[PET-OMat-S+D3(BJ) (machine-learned potential)] beta-TeO2 (Pbca): unit cell volume = 364.9 Å³, number of atoms in the cell = 24
[DFT-PBE] Li8MgGe (P4/m): volume of the conventional unit cell = 180.3 Å³, number of atoms in the cell = 10
[HSE06+D3] jeppeite (K2Ti6O13): unit-cell volume (Z = 2) = 516.2 Å³
[DFT-PBEsol] MgCd4Se5 (I-4m2): cell volume (20 atoms) = 556.1 Å³
[DFT-r2SCAN] ordered Cd0.5Zn0.5O (R3m, rhombohedral): conventional cell volume (hexagonal axes) = 166.6 Å³, number of atoms in the cell = 12, volume per atom = 13.89 Å³
[DFT-r2SCAN] Ti-Ir-Be compound Ti2IrBe (F-43m, cubic): unit cell volume = 218.1 Å³, number of atoms in the cell = 16
[OFR2] Zr-Ni compound ZrNi5 (Cmmm, orthorhombic): cell volume = 143.2 Å³, number of formula units Z = 2
[DFT-r2SCAN] Co-Ir-Ni-Al compound CoIrNiAl (Pmmm, orthorhombic) (remark: doubtful): cell volume V (4 atoms) = 49.63 Å³
[MACE-MPA-0 (machine-learned potential)] PbTiN2 (lead titanium nitride) (R-3m, rhombohedral): cell volume (hexagonal axes) = 161.9 Å³, number of formula units Z = 3, volume per atom = 13.49 Å³
[SevenNet-0 (machine-learned potential)] L21 MnRh2Ti: unit cell volume = 233.3 Å³, number of formula units Z = 4, volume per atom = 14.58 Å³
[DFT-r2SCAN] BaSrAl4Ge4 (barium strontium aluminum germanide) (Cmmm, orthorhombic) (remark: doubtful: it relaxed to a cell whose proportions differ from the given one's by over 8%): unit cell volume = 461.8 Å³, number of formula units Z = 2, volume per atom = 23.09 Å³
[DFT-r2SCAN] Sr-Ir-Zn-Sn compound SrIrZnSn2 (P4/nmm, tetragonal): conventional cell volume (Z = 2) = 233.6 Å³
[optB86b-vdW] Rb4In2O3 (rubidium indium oxide) (C2/m, monoclinic): cell volume V (18 atoms) = 461.7 Å³
[DFT-r2SCAN] ZnAs2 (zinc arsenide) (I4122, tetragonal): volume of the unit cell (Z = 4) = 257.5 Å³
[MACE-MPA-0 (machine-learned potential)] Hf-Rh compound Hf2Rh (I4/mcm, tetragonal): volume of the conventional unit cell (Z = 4) = 234.3 Å³
[r2SCAN+U+rVV10] Ni2PdSnO5 (nickel palladium tin oxide) (P1, triclinic): cell volume = 788.4 Å³, number of atoms in the cell = 72
[DFT-r2SCAN] Fr2NaTlF6 (francium sodium thallium fluoride) (Fm-3m, cubic): cell volume = 754.0 Å³, number of atoms in the cell = 40, volume per atom = 18.85 Å³
[DFT-r2SCAN] Li2NiIrH6 (lithium nickel iridium hydride) (Fm-3m, cubic): volume of the unit cell (Z = 4) = 296.8 Å³, volume per atom = 7.420 Å³
[r2SCAN+rVV10] Na3LiI4 (Cmmm): conventional cell volume (16 atoms) = 499.5 Å³
[DFT-r2SCAN] Pt-Ag-Zn compound Pt2AgZn (Pmmm, orthorhombic): volume of the conventional unit cell = 60.93 Å³, number of atoms in the cell = 4, volume per atom = 15.23 Å³
[r2SCAN+rVV10] Cu2TiTe4 (copper titanium telluride) (I-42m, tetragonal): unit cell volume (Z = 2) = 393.1 Å³
[OFR2] InGa3NAs3 (Pm, monoclinic): unit-cell volume (8 atoms) = 163.1 Å³
[DFT-r2SCAN] Li2AlNbO4 (lithium aluminum niobium oxide) (P63/mmc, hexagonal): unit cell volume = 140.6 Å³, number of atoms in the cell = 16
[DFT-PBEsol] scheelite YNbO4: conventional cell volume = 290.7 Å³, number of formula units Z = 4
[DFT-HSE06] SrAuP (strontium gold phosphide) (P-6m2, hexagonal): volume of the unit cell (9 atoms) = 208.3 Å³
[PET-MAD-S 1.6 (machine-learned potential)] YScInN3 (yttrium scandium indium nitride) (P4/nmm, tetragonal): cell volume V = 155.5 Å³, number of formula units Z = 2, volume per atom = 12.96 Å³
[PET-OMAD-S (machine-learned potential)] Sc4PtNi2Al (R-3m): volume of the conventional unit cell (hexagonal axes) = 403.2 Å³, number of atoms in the cell = 24
[SG4] ordered Sn0.25Ge0.75S0.25Te0.5Se0.25 (P1, triclinic): cell volume V = 193.9 Å³, number of atoms in the cell = 8
[DFT-r2SCAN] ordered Ga0.25Al0.75Sb (P3m1, trigonal): unit cell volume = 234.5 Å³, number of atoms in the cell = 8
[rev-vdW-DF2] Bi3SbS2Se4 (Cm, monoclinic): unit cell volume = 550.4 Å³, number of atoms in the cell = 20
[r2SCAN+rVV10] Mg3Cd3Se2S4 (P-4m2, tetragonal): unit-cell volume = 297.2 Å³, number of formula units Z = 1
[DFT-PBE] CdMgSSe (Cm, monoclinic): volume of the conventional unit cell = 633.6 Å³, number of formula units Z = 6, volume per atom = 26.40 Å³